Computed values

r2SCAN+rVV10 run on magnesium chloride (0001) (P-3m1)/LaCuO2(01-12) (R-3m) interface finished: work per unit area to separate the interface into two free surfaces = 0.243 J m⁻², minimum distance across the interface d_min = 3.06 angstrom, potential step due to the interface dipole = -0.144 eV
r2SCAN+rVV10 run on lanthanum oxide (110) (Ia-3)/ZrGeTe4(010) (Cmc21) interface finished: work per unit area to separate the interface into two free surfaces = 0.523 J m⁻², minimum distance across the interface d_min = 2.08 angstrom, potential step due to the interface dipole = -1.78 eV
r2SCAN+rVV10 run on tetrairon nitride (100) (Pm-3m)/Ba3GeO(010) (Pnma) interface (remark: this method failed a lab check: work of separation) finished: work per unit area to separate the interface into two free surfaces = 1.29 J m⁻²
r2SCAN+rVV10 run on P63/m Ca5P3O12F(0001) on R-3c Al2O3(0001) finished: work per unit area to separate the interface into two free surfaces = 1.51 J m⁻², minimum distance across the interface d_min = 1.85 angstrom, potential step due to the interface dipole = -1.86 eV
r2SCAN+rVV10 run on Pnma PbCl2(001) on Pnma GeSe(100) finished: work per unit area to separate the interface into two free surfaces = 0.30 J m⁻², minimum distance across the interface d_min = 3.31 angstrom, potential step due to the interface dipole = 0.01 eV
r2SCAN+rVV10 run on boron nitride (0001) (P63/mmc)/GST124(0001) (R-3m) interface finished: work per unit area to separate the interface into two free surfaces = 0.290 J m⁻², minimum distance across the interface d_min = 3.66 angstrom, potential step due to the interface dipole = -0.280 eV
r2SCAN+rVV10 run on lanthanum oxyorthosilicate (100) (P21/c)/magnesium cyanamide (11-20) (R-3m) interface finished: work per unit area to separate the interface into two free surfaces = 1.18 J m⁻², minimum distance across the interface d_min = 2.05 angstrom, potential step due to the interface dipole = -1.44 eV
r2SCAN+rVV10 run on P63/mmc GaSe(0001) on I-42d AgGaS2(110) finished: work per unit area to separate the interface into two free surfaces = 0.204 J m⁻², minimum distance across the interface d_min = 3.37 angstrom, potential step due to the interface dipole = -0.0708 eV
r2SCAN+rVV10 run on germanium(110) (Fd-3m)/copper(I) bromide (110) (F-43m) interface finished: reversible work per unit area to separate the interface into two free surfaces = 1.00 J m⁻², closest atomic contact across the interface = 2.28 angstrom, interface dipole barrier = 0.02 eV
r2SCAN+rVV10 run on nickel(111) in contact with fluorite-structured barium fluoride (111) (remark: this method failed a lab check: a work of adhesion's change between two substrates) finished: reversible work per unit area to separate the interface into two free surfaces = 0.58 J m⁻², work of adhesion (lesser of the work of separation and twice the metal surface energy) = 0.58 J m⁻², contact angle θ = 140 degrees
r2SCAN+rVV10 run on Fm-3m Au(111) on I4/mcm Ta2Ni(110) finished: work per unit area to separate the interface into two free surfaces = 4.15 J m⁻², minimum distance across the interface d_min = 2.72 angstrom, Φ(film) − Φ(substrate) = 1.35 eV
r2SCAN+rVV10 run on lithium sulfide (110) (Fm-3m)/CsAgO(110) (I4/m) interface finished: work per unit area to separate the interface into two free surfaces = 0.46 J m⁻², minimum distance across the interface d_min = 1.92 angstrom, potential step due to the interface dipole = 3.14 eV
r2SCAN+rVV10 run on tungsten(100) (Pm-3n)/cadmium oxide (100) (Fm-3m) interface (remark: this method failed a lab check: work of separation) finished: work per unit area to separate the interface into two free surfaces = 3.09 J m⁻²
r2SCAN+rVV10 run on Co2MnSi(110) (Fm-3m)/LaCd(110) (Pm-3m) interface finished: work per unit area to separate the interface into two free surfaces = 2.47 J m⁻², minimum distance across the interface d_min = 2.59 angstrom, Φ(film) − Φ(substrate) = 1.41 eV
r2SCAN+rVV10 run on Fmmm Cs2P3(001) on Pm-3m CsCl(110) finished: work per unit area to separate the interface into two free surfaces = 0.185 J m⁻², minimum distance across the interface d_min = 3.37 angstrom, potential step due to the interface dipole = -0.295 eV
r2SCAN+rVV10 run on Pmmn RuB2(110) on Pnma Sb2S3(100) (remark: this method failed a lab check: work of separation) finished: work per unit area to separate the interface into two free surfaces = 1.03 J m⁻²
r2SCAN+rVV10 run on vanadium(110) in contact with V-terminated 211 MAX-structured vanadium aluminum carbide (0001) finished: reversible work per unit area to separate the interface into two free surfaces = 5.72 J m⁻², work of adhesion (lesser of the work of separation and twice the metal surface energy) = 5.72 J m⁻², contact angle θ = 17 degrees, interface spacing = 2.18 angstrom
r2SCAN+rVV10 run on TiN(001) on MoC(10−10) (tungsten carbide structure) finished: reversible work per unit area to separate the interface into two free surfaces = 2.51 J m⁻², work of adhesion (lesser of the work of separation and twice the metal surface energy) = 2.51 J m⁻², contact angle θ = 66 degrees, interface spacing = 2.09 angstrom
r2SCAN+rVV10 run on Pnma Ni3B(001) on Pmn21 Cu2CdSiS4(110) (remark: this method failed a lab check: work of separation) finished: work per unit area to separate the interface into two free surfaces = 1.84 J m⁻²
r2SCAN+rVV10 run on Pnna SnWO4(110) on P213 OsSi(110) finished: work per unit area to separate the interface into two free surfaces = 1.55 J m⁻², minimum distance across the interface d_min = 1.66 angstrom
r2SCAN+rVV10 run on P4/nmm PrSF(001) on Fd-3m Si(100) finished: work per unit area to separate the interface into two free surfaces = 1.06 J m⁻², minimum distance across the interface d_min = 2.31 angstrom, potential step due to the interface dipole = -0.392 eV
r2SCAN+rVV10 run on P31c Ge3N4(10-10) on P4mm PbTiO3(100) finished: work per unit area to separate the interface into two free surfaces = 1.96 J m⁻², minimum distance across the interface d_min = 1.76 angstrom, potential step due to the interface dipole = 0.44 eV
r2SCAN+rVV10 run on Ge2ON2(010) (Cmc21)/zinc metasilicate (100) (C2/c) interface finished: work per unit area to separate the interface into two free surfaces = 2.22 J m⁻², minimum distance across the interface d_min = 1.76 angstrom, potential step due to the interface dipole = 0.156 eV
r2SCAN+rVV10 run on magnesium diboride (10-10) (P6/mmm)/tungsten(111) (Pm-3n) interface finished: work per unit area to separate the interface into two free surfaces = 6.44 J m⁻², minimum distance across the interface d_min = 2.06 angstrom, Φ(film) − Φ(substrate) = 0.422 eV